First-principles data

* Sr6CuSb2 [P-62m]: r2SCAN+rVV10 modulus of the antimony nuclear quadrupole coupling e²Qq/h 2.09 MHz, highest-frequency Sb NQR line 0.626 MHz
* monoclinic zirconium(IV) oxide [P21/c], complex of Ti on the Zr site and an O vacancy defect: HSE06 hybrid DFT (remark: the host may rearrange around Ti_Zr(+2)) Eb (Fermi level at the host's own trapped hole's level, energy cost of separating the pair) 0.30 eV
* ScInGaN3 [C2], neutral O at an interstitial site, 36-atom cell, from the pure elements: r2SCAN+D3(BJ)-ATM E_f 0.14 eV
* 6H-CdI2 [P3m1]: G0W0+BSE Eb^exc of the direct-exciton ground state 0.430 eV, n_BSE(589 nm) 2.448; vs measured: CdI2 (phase not stated): exciton binding energy = 0.41 eV (single crystal, metastable exciton X2 near 6 eV, above the fundamental edge, reflectivity), refractive index = 2.7 (at 600 nm)
* GdPdSn [Pnma]: r2SCAN meta-GGA unscreened plasma energy of the conduction electrons 2.79 eV, smallest principal value of unscreened ħω_p 2.73 eV, lowest plasmon excitation energy 13.87 eV, solar absorptance at zero transmittance 50 %, visible light transmittance of a 10 nm film 34 %, width of the hyperbolic frequency range 0.00 eV
* amorphous 65SiO2–5B2O3–17.6K2O–7.5CaO–4.9MgO (mol%): r2SCAN+rVV10 (remark: a learned potential made the glass) vL 4.67 km s⁻¹, transverse speed of sound 2.71 km s⁻¹
* ScInCrF6 [C2]: r2SCAN+U enthalpy of formation -3.14 eV per atom
* CuFeV4O12 [C2]: r2SCAN+U total magnetic moment per atom 0.00 Bohr magnetons per atom
* Zr2VN2 [C2/m]: r2SCAN meta-GGA interband contribution to ε2 at 3 eV 14, interband contribution to ε2 at 5 eV 6.7
* wurtzite InN [P63mc], Cr substituting for In, 1 in 24: DFT (PBEsol) (remark: doubtful: the moment doesn't fit the electron count, so bands are partly filled on this k-mesh) net spin magnetization integrated over the cell 2 μ_B, highest spin moment of any atom 1.608 μ_B
* Hf3VC2Si2 [P3m1]: PBEsol+SOC total magnetic moment per atom 0.05 Bohr magnetons per atom
* Mn4Co3 [R-3], (11-20) surface: r2SCAN meta-GGA γ_surf 2.49 J m-2
* calcium nitride chloride [P63/mmc], (11-20) facet, 3.6 Å film: HISS computed band gap 2.21 eV
* MgCd2S3 [Imm2], S vacancy defect, site 4d at 0 0.16 0.24: r2SCAN with HSE06 band edges ZPL energy for electron capture by the +1 charge state 1.77 eV, mean energy of the phonons coupled to electron capture by a center of charge +1 12 meV, classical barrier for electron capture by multiphonon emission at a center of charge +1 0.05 eV
* BaCaMo4O8 [Amm2], +3.6% uniaxial strain along [001]: HSE06 hybrid DFT cell volume per atom 11.9 A^3/atom
* Ti6Al2N [Fm-3m]: HSE06 hybrid DFT enthalpy of formation -0.67 eV per atom
* MnNi9Al2 [P4/mmm]: r2SCAN meta-GGA ρλ figure of merit along the worst transport axis 14.4 ×10⁻¹⁶ Ω m², degree of spin polarization of the current 41 %
* NiAu7 [Fm-3m], In on the Au site (next to 10 Au and 2 Ni), 1 in 28: DFT (PBEsol) DOS near EF (about ±0.4 eV) 0.436 states/eV per atom
* Li6Nb2O7 [P-1], (2 1 2) facet, Li-terminated, with LiNbO beneath, from the bulk band edges: r2SCAN meta-GGA E_vac − E_VBM 2.65 eV
* a-Sb42Ge22Se36: r2SCAN with HSE06's shift (remark: a learned potential made the glass; this method failed a lab check: Tauc gap, between like materials) computed optical band gap (Tauc) 0.434 eV
* ZnSbAsO6 [P-31c]: r2SCAN meta-GGA dNN(As–O) 1.84 Å, dNN(Sb–O) 1.98 Å, dNN(Zn–O) 2.16 Å
* Sb2TeS2 [R-3m], 121Sb Mössbauer resonance: r2SCAN+rVV10 Sb IS vs. InSb -7.13 mm/s, antimony nuclear quadrupole coupling e²Qq 0.16 mm/s, main component Vzz of the EFG tensor at Sb -0.37 ×10²¹ V/m², asymmetry parameter η of the Sb EFG tensor 0.00
* MgAl2Te4 [R-3m]: r2SCAN+rVV10 bulk elastic modulus 29 GPa
* LaMoO4 [P4/nbm]: r2SCAN+U cell volume per atom 14.0 A^3/atom
* Cs2Ag2MgBr6 [R-3m]: r2SCAN+rVV10 main component Vzz of the EFG tensor at Cs 0.92 ×10²¹ V/m², asymmetry parameter η of the Cs EFG tensor 0.00, modulus of the cesium nuclear quadrupole coupling e²Qq/h 0.077 MHz, highest-frequency Cs NQR line 0.016 MHz, main component Vzz of the EFG tensor at Ag 17.7 ×10²¹ V/m², asymmetry parameter η of the Ag EFG tensor 0.00
* K2CdPt2O6 [C2/m]: r2SCAN meta-GGA energy separation ΔE to the next valence band 0.25 eV
* BaSm2Te4 [Pnma]: r2SCAN+rVV10 (remark: 4f levels left out) distance to the convex hull 0.0 meV/atom, mass density 6.16 g/cm3, formation energy per atom including spin-orbit coupling -1.836 eV per atom
* KCoNp2S4 [Cmcm]: r2SCAN shifted to the HSE06 gap long-wavelength refractive index 2.85, electronic dielectric constant 8.15, index of refraction n for 589 nm light 2.63, long-wavelength birefringence 0.350, double refraction for 589 nm light 0.353, E_onset (direct absorption, α = 1/μm) 1.30 eV
* LiCaGaP2 [C2/m]: r2SCAN meta-GGA effective electron mass in the b direction 0.13 m_e, effective electron mass at 14° to the ab-plane normal 2.3 m_e, me* at 14° from a 3.8 m_e
* In3Al5P6Bi2 [R3m]: DFT (PBEsol) DOS near EF (about ±0.4 eV) 0.165 states/eV per atom
* HfTaW2Si2 [Fmm2]: HSE06 hybrid DFT enthalpy of formation -0.38 eV per atom
* pyroxene CaZnGe2O6: r2SCAN meta-GGA elastic stiffness C46 8.8 GPa